Simulation summary

| compound | symmetry | system | functional | remark | result |
|---|---|---|---|---|---|
| ScCu2InO4 | C2/m | - | r²SCAN+D3(BJ) | - | calculated largest energy gap near the Fermi level 1.471 eV; calculated ε(lowest unoccupied) − ε(highest occupied) 1.471 eV |
| TiV2Fe | Immm | - | DFT (r2SCAN) | - | shear modulus of elasticity 91.5 GPa; E 238 GPa; Poisson's ratio (μ) 0.30; volumetric mass density 6.57 g/cm³; bulk modulus (K) 199 GPa; universal anisotropy index A^U 0.36 |
| PbCl4 | I-42m | - | HSE06+D3 | without LO-TO splitting | highest-frequency Γ mode without LO–TO splitting 339 cm-1 |
| Hg2Ni3O8 | C2/m | - | r²SCAN+U | - | volumetric mass density 8.10 g/cm³; energy above the convex hull of competing phases 94 meV atom⁻¹ |
| Tl2BiAsTe4 | P2/m | Si_{As} defect, 1 in 4 | DFT (r2SCAN) | - | a 7.639 angstrom; cell length b 4.388 angstrom; cell parameter along the c axis 8.317 angstrom; mean distance between the dopant and its 6 nearest neighbours 2.903 angstrom; relative variation of the volume per atom -0.851 % |
| melt-quenched amorphous Zn0.62W0.2Ga0.18O1.49 | - | - | r²SCAN+rVV10 | a learned potential made the glass; this method failed its lab check; its conductivities tend to be low | 600 K thermal conductivity by the Allen-Feldman (AF) method 0.698 W m-1 K-1 |
| Ca8PtIn2 | C2/m | (001) surface, 6.7 Å film | hybrid DFT (HSE06) | - | calculated VBM–CBM gap 0.0 eV |
| BaCu2Si | P63/mmc | - | hybrid DFT (HSE06) | - | calculated VBM–CBM gap 0.0 eV |
| gamma-Ge3N4 | Fd-3m | -2.4% biaxial strain in the (110) plane | AK13 | - | me* 0.32 m0 |
| HfO2(001) [Pbca]/tetragonal Ba2ZrS4(001) interface | - | - | r²SCAN+rVV10 | - | W_sep 1.00 J/m^2; minimum interfacial distance 2.54 angstrom; interface dipole potential 3.05 eV |
| Na2AcIrH8 | P-3m1 | - | DFT (r2SCAN) | - | effective mass of electrons in the (001) plane 0.81 m0; electron effective mass along c 0.40 m0 |
| WIr/GaN(000-1) interface | - | - | r²SCAN with HSE06 band edges | this method failed its lab check | Schottky barrier to the conduction band 1.48 eV; Schottky barrier to the valence band 1.68 eV |
| tetragonal SrHfO3 | I4/mcm | +4.5% biaxial strain in the (100) plane, other dimensions held | DFT-PBEsol | - | lowest ω_opt(Γ) (< 0 if imaginary) -62.74 cm-1; mean clamped-ion dielectric constant 4.492; direction-averaged n(0) 2.119 |
| Li2CdGeS3Se | Cm | - | SCAN+rVV10 | doubtful | hole effective mass (harmonic mean over directions) 1.469 m0 |
| Ru(0001)/1L SnS | - | - | r²SCAN+rVV10 with HSE06 band edges | the sheet didn't stay whole; this method failed a lab check: a barrier's change between two contacts, against spectra | Schottky barrier to the conduction band 0.88 eV; Schottky barrier to the valence band 1.258 eV |
| Zr3Au2In | P4/mmm | - | DFT (LDA) | - | mean density of states in a window of roughly ±0.2 eV centred on EF 0.830 states/eV per atom |